Cs2OsP2 (cesium osmium phosphide) (space group Ibam) was studied in r²SCAN+rVV10, where its unscreened Drude plasma energy equals 2.19 eV, its minimum unscreened plasma energy over polarizations equals 0.68 eV, its energy of the lowest-lying plasmon equals 5.49 eV, its solar energy absorption of an opaque layer equals 73 %, its visible light transmittance of a 10 nm film equals 67 % and its spectral width of the hyperbolic regime equals 0.62 eV.
Ti5W4 intermetallic (space group P-3m1) was studied in hybrid DFT (HSE06), where its electronic density of states near the Fermi level (within about 0.2 eV) equals 0.825 states/eV per atom.
Li2NbF6 (space group P-31m) was studied in DFT (r2SCAN), where its number of 4d electrons per niobium atom in filled states equals 2.5, its occupied Nb 4d band center relative to the valence band maximum equals -5.63 eV, its number of 2p electrons per fluorine atom in filled states equals 5.6 and its occupied F 2p band center relative to the valence band maximum equals -6.60 eV.
SnZn2Sb2 (tin zinc antimonide) (space group I4cm) was studied in hybrid DFT (HSE06) (remark: doubtful), where its electronic density of states near the Fermi level (within about 0.2 eV) equals 0.172 states/eV per atom.
CaMn3Ga4O12 (calcium manganese gallium oxide) (space group Im-3) was studied in r²SCAN+U, where its local magnetic moment on Mn equals 3.28 μB and its local magnetic moment on O equals -0.06 μB.
Within DFT (r2SCAN), MgNiCu intermetallic (space group Imma) is found to have an EFG Vzz (Mg) of -0.38 ×10²¹ V/m², a η of the EFG at Mg of 0.97, a Mg quadrupolar coupling constant CQ (absolute value) of 1.85 MHz, a max. NQR freq. (Mg) of 0.492 MHz, an EFG Vzz (Ni) of -4.76 ×10²¹ V/m² and a η of the EFG at Ni of 0.05.
Within DFT-PBEsol, Pt4Fe4Ga intermetallic (space group I4/mmm) is found to have a transverse wave speed cT in a polycrystalline solid of 2.218 km s⁻¹ and a θD from elastic constants of 312.9 K.
NaLaEuF6 (sodium lanthanum europium fluoride) (space group P3) was studied in r²SCAN with spin–orbit coupling, where its μ_orb of La (spins ∥ c) equals -0.003 μB and its La orbital moment for magnetization along the a axis equals -0.006 μB.
Within r²SCAN+rVV10, C2H5IN6PbS (space group P2_1/c) is found to have a first-neighbor distance r(N–H) of 1.02 angstrom, a first-neighbor distance r(C–N) of 1.32 angstrom, a first-neighbor distance r(C–S) of 1.71 angstrom, a first-neighbor distance r(Pb–N) of 2.45 angstrom and a first-neighbor distance r(H–I) of 2.68 angstrom.
Within DFT (r2SCAN), CaZn11Si (calcium zinc silicide) (space group C2/m) is found to have a spectral width of the hyperbolic regime of 0.00 eV and a mean ε2 over 800–2500 nm (interband only, no Drude term) of 74.
Na3LuP2O8 (space group C2/m) was studied in r²SCAN0, where its electronic contribution to the dielectric constant equals 2.46, its lowest zone-centre optical mode frequency equals 56 cm⁻¹ and its maximum zone-center phonon frequency with LO-TO splitting equals 1234 cm⁻¹.
Within DFT (r2SCAN), TiNi5Si (titanium nickel silicide) (space group P4/mmm) is found to have a formation energy from the elements of -0.4 eV per atom.